First-principles data

CaGeO2(OH)2 [Cc, monoclinic] was studied in r2SCAN shifted to the HSE06 gap, where its refractive index n for 589 nm light polarised at 24° to the c axis equals 1.70, its n (E ∥ b, λ = 589 nm) equals 1.71 and its index of refraction at 589 nm along a principal axis tilted 57° from a equals 1.72.

C13H11N3O2Os [P-1, triclinic] was studied in r2SCAN+rVV10, where its electron DOS mass m_de equals 6.8 m₀, its N_C (300 K) equals 4.5e+20 cm⁻³, its gap to the next-higher conduction band equals 0.08 eV, its valence-band hole effective mass equals 13 m₀, its valence-band density-of-states effective mass equals 9.2 m₀ and its effective density of states at the valence band edge at room temperature equals 7e+20 cm⁻³.

Within PBEsol, BaCoCu2O4 [P4/mmm, tetragonal] is found to have an atomic volume of 14.4 A^3/atom.

Within r2SCAN+rVV10, Ba2CaSb2 [Ibam, orthorhombic] is found to have a Ca–Sb nearest-neighbor distance of 3.10 Å and a Ba–Sb nearest-neighbor distance of 3.46 Å.

Within r2SCAN, La4AgAuN [Cmcm] is found to have a C11 of 90.7 GPa, a C12 of 53.0 GPa, a C13 of 39.2 GPa, a C22 of 101 GPa, a C23 of 53.9 GPa and a C33 of 90.3 GPa.

Ag4Cl3Br [I-42m] (-0.75% uniaxial strain along [001]) was studied in PBEsol, where its lowest optical-branch frequency at the BZ center (negative for an imaginary mode) equals 15.53 cm⁻¹.

BaCaAu4Si4 [Cmmm, orthorhombic] was studied in LDA, where its density of states N(E) averaged over approximately E_F ± 0.2 eV equals 0.355 states/eV per atom.

Nb4AuSiC2 [P-6m2, hexagonal] was studied in r2SCAN, where its atomic volume equals 14.5 A^3/atom.

La2Cu4ZnHg3 [C222] was studied in PET-OMat-S (machine-learned potential), where its atomic volume equals 20.8 A^3/atom.

Within r2SCAN+rVV10, K2CuVSe4 [Fddd, orthorhombic] is found to have a principal EFG component V_zz at the K site of 0.42 ×10²¹ V/m², a η_Q(K) of 0.58, an absolute value of eQV_zz/h at the potassium nucleus of 0.613 MHz, a maximum potassium nuclear quadrupole resonance (NQR) frequency of 0.323 MHz, a principal EFG component V_zz at the Cu site of -1.23 ×10²¹ V/m² and a η_Q(Cu) of 0.51.

GeBi4Te7 [P-3m1, trigonal] was studied in GFN1-xTB (tight binding), where its lowest optical-branch frequency at the BZ center (negative for an imaginary mode) equals -155.1 cm⁻¹.

PrPd2O4 [I41/a, tetragonal] was studied in r2SCAN, where its free-carrier plasma frequency equals 2.20 eV, its v_F,rms equals 1.95 ×10⁵ m/s, its resistivity–mean free path product (ρλ) equals 25.5 ×10⁻¹⁶ Ω m², its minimum plasma energy ħω_p equals 0.56 eV, its maximum Drude plasma frequency equals 2.67 eV and its resistivity–mean free path product along the best axis equals 17.8 ×10⁻¹⁶ Ω m².